Computed values

Al3PAsSb in Cm
functional: PBE+D3(BJ)
volume of the conventional unit cell: 285.1 Å³
number of formula units Z: 2
volume per atom: 23.76 Å³

BaAg2Sn in R-3m
functional: DFT-r2SCAN
unit-cell volume (hexagonal axes, Z = 3): 343.2 Å³

Pa3AgN4S2 in I-4m2
functional: DFT-HSE06
unit cell volume: 330.8 Å³
number of formula units Z: 2

orthopyroxene MgGeO3
functional: PET-OMAD-S (machine-learned potential)
cell volume: 906.0 Å³
number of formula units Z: 16
volume per atom: 11.33 Å³